Calculated properties

r²SCAN gives Pt5Ni6Fe in Immm, orthorhombic a volume of the unit cell (24 atoms) of 308.4 Å³. PET-MAD-S 1.6 (machine-learned potential) predicts that SnBaAs in P21/m, monoclinic has a cell volume of 197.6 Å³, a number of formula units Z of 2 and a volume per atom of 32.93 Å³.